Simulation summary

compound	symmetry	method	unit cell volume [Å³]	number of atoms in the cell
Cd4ZnHgSe6	P1	r2SCAN	334.7	12